Formula; Space group; Functional; Result
SrGaSi; P6₃/mmc; r²SCAN; "Sr-4d N(E_F) per eV per Sr atom 0.52; Ga-4s N(E_F) per eV per Ga atom 0.025; Ga-4p N(E_F) per eV per Ga atom 0.24; Si-3p N(E_F) per eV per Si atom 0.16"
MgPd₅Ag₂; I4/mmm; r²SCAN; "Pd-4d N(E_F) per eV per Pd atom 0.91; Ag-4d N(E_F) per eV per Ag atom 0.077"
Ca2BiPtO6; P21/c; r²SCAN; "Ca-3d N(E_F) per eV per Ca atom 0.007; Bi-6s N(E_F) per eV per Bi atom 0.12; Bi-6p N(E_F) per eV per Bi atom 0.002; Pt-5d N(E_F) per eV per Pt atom 0.11; O-2p N(E_F) per eV per O atom 0.078"
Cu₃Cr₈GeS₁₆; R3m; r²SCAN; "Cu-3d N(E_F) per eV per Cu atom 0.55; Cr-3d N(E_F) per eV per Cr atom 0.21; Ge-4s N(E_F) per eV per Ge atom 0.021; Ge-4p N(E_F) per eV per Ge atom 0.013; S-3p N(E_F) per eV per S atom 0.27"
Sc₄Ru₃Ga; R-3m; r²SCAN; "Sc-3d N(E_F) per eV per Sc atom 0.45; Ru-4d N(E_F) per eV per Ru atom 0.31; Ga-4s N(E_F) per eV per Ga atom 0.047; Ga-4p N(E_F) per eV per Ga atom 0.35"
La₆PdIn₃; P2₁/m; r²SCAN; "La-5d N(E_F) per eV per La atom 0.92; La-4f N(E_F) per eV per La atom 0.11; Pd-4d N(E_F) per eV per Pd atom 0.19; In-5s N(E_F) per eV per In atom 0.027; In-5p N(E_F) per eV per In atom 0.38"
Ag₃Te₂Se₄; C2/m; r²SCAN+rVV10; "Ag-4d N(E_F) per eV per Ag atom 0.13; Te-5s N(E_F) per eV per Te atom 0.018; Te-5p N(E_F) per eV per Te atom 0.36; Se-4p N(E_F) per eV per Se atom 0.40"
K2CrNpTe4; P2/m; r²SCAN+rVV10; "Cr-3d N(E_F) per eV per Cr atom 0.44; Np-6d N(E_F) per eV per Np atom 0.092; Np-5f N(E_F) per eV per Np atom 0.41; Te-5s N(E_F) per eV per Te atom 0.012; Te-5p N(E_F) per eV per Te atom 0.14"
La₂Ir₄AlGe₃; P-4m2; r²SCAN; "La-5d N(E_F) per eV per La atom 0.84; La-4f N(E_F) per eV per La atom 0.11; Ir-5d N(E_F) per eV per Ir atom 0.51; Al-3p N(E_F) per eV per Al atom 0.56; Ge-4s N(E_F) per eV per Ge atom 0.039; Ge-4p N(E_F) per eV per Ge atom 0.45"
La₂Pt₃SnSi₄; P-4m2; r²SCAN; "La-5d N(E_F) per eV per La atom 0.31; La-4f N(E_F) per eV per La atom 0.070; Pt-5d N(E_F) per eV per Pt atom 0.13; Sn-5s N(E_F) per eV per Sn atom 0.078; Sn-5p N(E_F) per eV per Sn atom 0.13; Si-3p N(E_F) per eV per Si atom 0.19"
Ag₅Cl₅F₂; C2/m; r²SCAN; "Ag-4d N(E_F) per eV per Ag atom 0.44; Cl-3p N(E_F) per eV per Cl atom 0.35; F-2p N(E_F) per eV per F atom 0.20"
ZrMoN2; Pnma; r²SCAN; "Zr-4d N(E_F) per eV per Zr atom 0.27; Mo-4d N(E_F) per eV per Mo atom 0.60; N-2p N(E_F) per eV per N atom 0.11"
La₃TiP₅; P6₃/mcm; r²SCAN; "La-5d N(E_F) per eV per La atom 0.079; La-4f N(E_F) per eV per La atom 0.052; Ti-3d N(E_F) per eV per Ti atom 0.22; P-3p N(E_F) per eV per P atom 0.29"
TaVW₆; P4/mmm; r²SCAN; "Ta-5d N(E_F) per eV per Ta atom 0.24; V-3d N(E_F) per eV per V atom 0.39; W-5d N(E_F) per eV per W atom 0.28"
Ni2ZnGe2; P-3m1; r²SCAN; "Ni-3d N(E_F) per eV per Ni atom 0.26; Zn-3d N(E_F) per eV per Zn atom 0.007; Ge-4s N(E_F) per eV per Ge atom 0.022; Ge-4p N(E_F) per eV per Ge atom 0.21"
NbPd₆Bi; P4/mmm; r²SCAN; "Nb-4d N(E_F) per eV per Nb atom 1.22; Pd-4d N(E_F) per eV per Pd atom 0.37; Bi-6s N(E_F) per eV per Bi atom 0.050; Bi-6p N(E_F) per eV per Bi atom 1.22"
Ba₂NiGe₃; Fmmm; r²SCAN; "Ba-5d N(E_F) per eV per Ba atom 0.57; Ni-3d N(E_F) per eV per Ni atom 1.07; Ge-4s N(E_F) per eV per Ge atom 0.014; Ge-4p N(E_F) per eV per Ge atom 0.58"
Ag₂FeTeO₆; P2₁/c; r²SCAN+U; "Ag-4d N(E_F) per eV per Ag atom 0.34; Fe-3d N(E_F) per eV per Fe atom 0.020; Te-5s N(E_F) per eV per Te atom 0.002; Te-5p N(E_F) per eV per Te atom 0.006; O-2p N(E_F) per eV per O atom 0.12"
DyB₂C₂; P4/mbm; r²SCAN; "Dy-5d N(E_F) per eV per Dy atom 0.50; B-2p N(E_F) per eV per B atom 0.094; C-2p N(E_F) per eV per C atom 0.064"
TiPd₂Au₆; C2/m; r²SCAN; "Ti-3d N(E_F) per eV per Ti atom 1.57; Pd-4d N(E_F) per eV per Pd atom 0.23; Au-5d N(E_F) per eV per Au atom 0.095"
YAgIn₂; I4/mmm; r²SCAN; "Y-4d N(E_F) per eV per Y atom 0.47; Ag-4d N(E_F) per eV per Ag atom 0.040; In-5s N(E_F) per eV per In atom 0.068; In-5p N(E_F) per eV per In atom 0.25"
La₂YMnS₅; Cmc2₁; r²SCAN; "La-5d N(E_F) per eV per La atom 0.45; La-4f N(E_F) per eV per La atom 0.17; Y-4d N(E_F) per eV per Y atom 0.49; Mn-3d N(E_F) per eV per Mn atom 0.44; S-3p N(E_F) per eV per S atom 0.031"
Ti₆TaIr₅; Immm; r²SCAN; "Ti-3d N(E_F) per eV per Ti atom 0.50; Ta-5d N(E_F) per eV per Ta atom 0.32; Ir-5d N(E_F) per eV per Ir atom 0.27"
La₆InSe₅; C2/m; r²SCAN+rVV10; "La-5d N(E_F) per eV per La atom 0.62; La-4f N(E_F) per eV per La atom 0.14; In-5s N(E_F) per eV per In atom 0.002; In-5p N(E_F) per eV per In atom 0.48; Se-4p N(E_F) per eV per Se atom 0.061"